{"compound": "CsAu3Ga2", "space_group": "Pnma", "method": "r2SCAN", "L*": 79, "CIE a*": -1, "b*": 3, "chroma C*": 3}
{"compound": "MnNiIrGa", "space_group": "I-4m2, no. 119", "method": "r2SCAN", "L*": 83, "CIE a*": -1, "b*": 2, "chroma C*": 3}
{"compound": "HfZr4", "space_group": "Imma, no. 74", "method": "r2SCAN", "L*": 80, "CIE a*": 1, "b*": 1, "chroma C*": 2}
{"compound": "Zr6WRh5", "space_group": "Immm, no. 71", "method": "r2SCAN", "L*": 78, "CIE a*": 2, "b*": 4, "chroma C*": 5}